Calculated properties

SrPbH2O2ClBr (P3m1, No. 156), (2,2) superlattice by r2SCAN => volume 19 Å³ per atom
Y3AuAl3Ge2 (P-62m, No. 189) by r2SCAN => calculated band gap 0.0 eV
Sc6Sb2As3Te (C2/m, No. 12) by r2SCAN => colour CIELAB (L*) 68, colour CIELAB (a*) 2, colour CIELAB (b*) -4, colour CIELAB (C*) 5
PbCuScTe3 (Cmcm), temperature: 600, bands: hse06, carriers: electrons, doping: 19 by phonons at Γ and the response to a field (r2SCAN+rVV10) => static permittivity, as AMSET was given it 87.9, polar phonon's effective energy 12 meV